Calculated properties

1. C6H6ClNO2S [Cc]: r²SCAN+rVV10 CBM effective mass 8.00 m₀
2. Ag4Cl2IBr [I-4, tetragonal]: r2SCAN CBM effective mass 0.26 m₀
3. SrMg2Zr2O7 [Imm2, orthorhombic]: PBEsol (remark: doubtful) CBM effective mass 0.84 m₀
4. Cs2KMnF6 [I4/mmm, tetragonal]: r²SCAN+U CBM effective mass 6.00 m₀
5. ScOCl [Pmmn, orthorhombic]: r²SCAN+rVV10 CBM effective mass 2.00 m₀
6. GeAs4STe6 [P-3m1]: r²SCAN+rVV10 CBM effective mass 0.19 m₀
7. NaCaMgCrSi4O12 [C2, monoclinic]: r²SCAN+U CBM effective mass 3.20 m₀
8. C12H18N2O3S [P-1, triclinic]: r²SCAN+rVV10 CBM effective mass 4.30 m₀
9. PbNi(SeO3)2 [Cmc2_1, orthorhombic]: r²SCAN+U CBM effective mass 4.90 m₀
10. Ho3Ga5O12 [Ia-3d]: r2SCAN CBM effective mass 0.34 m₀
11. MgPuCl6 [C2/m, monoclinic]: r²SCAN+rVV10 CBM effective mass 18.00 m₀
12. Sn2CdO3 [Pmn2_1, orthorhombic], on the lattice of Sn2MgO3: SCAN (remark: doubtful) CBM effective mass 0.30 m₀
13. Rb4SnGeSe6 [P1, triclinic]: r²SCAN+rVV10 CBM effective mass 1.50 m₀
14. wolframite-type MnMoO4: r²SCAN+U CBM effective mass 2.80 m₀
15. BaNiScS3 [P-1, triclinic]: r2SCAN CBM effective mass 5.50 m₀
16. Rb2TlTiI6 [P-1, triclinic]: r²SCAN+U+rVV10 CBM effective mass 11.00 m₀
17. InAlO3 [R3c, rhombohedral]: PBEsol CBM effective mass 0.28 m₀
18. Ag3VTe4 [P-43m, cubic]: r²SCAN+rVV10 CBM effective mass 3.80 m₀
19. Na2BeGeAs2 [P3m1, trigonal]: PBEsol (remark: doubtful) CBM effective mass 0.34 m₀
20. K2GeTe4 [P2_1/c, monoclinic]: r²SCAN+rVV10 CBM effective mass 0.72 m₀
21. Cs4Ca3InBr12 [Im-3m]: r²SCAN+rVV10 CBM effective mass 2.20 m₀
22. Ba2La2ZnW2O12 [R-3, rhombohedral]: PBEsol CBM effective mass 2.13 m₀
23. MgHgZnF6 [P-31c, trigonal]: r2SCAN CBM effective mass 0.53 m₀
24. GaTaO4 [P1]: r2SCAN CBM effective mass 1.44 m₀